DFT results

When TaVO₄ (Cmc2₁, orthorhombic) is calculated with PBEsol (remark: another spin order may be lower), the net magnetic moment is 2.00 μB/formula unit.
When PbCsTeF (P6̄m2, hexagonal) is calculated with r²SCAN, the net magnetic moment is 0.00 μB/formula unit.
When WOCl₂ (tungsten oxydichloride) (P4₂/mcm, tetragonal) is calculated with r²SCAN+U (remark: the magnetic order is undecided), the net magnetic moment is 2.0 μB/formula unit.
We ran TASK on Tb₃TlRb₂S₆ (C2/m, monoclinic) (remark: another spin order may be lower) and found that its net magnetic moment is 18.0 μB/formula unit.
We ran HSE06 on Zn2Al3Sb3Se2 (Imm2) and found that its net magnetic moment is 0.00 μB/formula unit.
When MnFeNi (I4mm) is calculated with LDA (remark: doubtful; another spin order may be lower), the net magnetic moment is 0.58 μB/formula unit.
We ran optB86b-vdW on ZrSe₂S (P2₁/m, monoclinic) and found that its net magnetic moment is 0.00 μB/formula unit.
When AlPtV (P6₃/mmc, hexagonal) is calculated with PBEsol, the net magnetic moment is 0.17 μB/formula unit.
We ran r²SCAN+rVV10 on SbSeBr (Pnma) and found that its net magnetic moment is 0.00 μB/formula unit.
We ran r²SCAN on ZnCu₂SiO₄ (I4̄2m, tetragonal) and found that its net magnetic moment is 0.00 μB/formula unit.
We ran r²SCAN+U on MgFe2O(PO4)2 (Pnma) and found that its net magnetic moment is 0.00 μB/formula unit.
We ran r²SCAN+rVV10 on PbZr₃C (Cmcm, orthorhombic) and found that its net magnetic moment is 0.00 μB/formula unit.